First-principles data

β-Al0.25Ga1.75O3/β-Al0.75Ga1.25O3 on β-Al0.5Ga1.5O3(001); a dielectric-dependent hybrid + SOC (remark: this method failed a lab check: barrier for holes); hole barrier from the first layer into the second: 0.061 eV
monoclinic K₂Li₃GaO₄ (P2₁/c); r²SCAN; elastic constant (C11): 139 GPa; elastic constant (C12): 30.3 GPa; elastic constant (C13): 36.1 GPa; elastic constant (C22): 99.1 GPa; elastic constant (C23): 41.2 GPa; elastic constant (C33): 129 GPa
orthorhombic TiPO₄ (Pnma); r²SCAN+U; mean electron effective mass: 4.80 electron masses
NaRuO2 (C2/m); r²SCAN; density: 6.02 g/cm³; energy above competing phases: 62 meV/atom; cohesive energy: 4.57 eV/atom; states at Fermi level: 0.11 per eV per atom
interface of In₀.₅₆₂₅Al₀.₄₃₇₅As₀.₃₇₅Sb₀.₆₂₅ with In₀.₈₇₅Al₀.₁₂₅As₀.₅Sb₀.₅, pseudomorphic on GaSb(001); HSE06 + SOC; electron barrier from the first layer into the second: -0.461 eV; hole barrier from the first layer into the second: -0.092 eV; computed first layer's gap: 0.865 eV; computed second layer's gap: 0.312 eV
rhombohedral Zn₃S₂Se (R3m), biaxial ε_∥ = +1.5%, (0001) plane; LDA; volume: 20.4 Å³ per atom
monoclinic BaAg₂SnSe₂S₂ (C2), electrons in the conduction band; HSE06 + SOC; highest power factor over relaxation time (300 K): 2.3 ×10¹⁰ W/(m K² s); highest power factor over relaxation time (600 K): 7.3 ×10¹⁰ W/(m K² s); highest power factor over relaxation time (900 K): 11 ×10¹⁰ W/(m K² s)
hexagonal Mn₃MoN₄ (P6₃/mmc); r²SCAN; volume: 9.6 Å³ per atom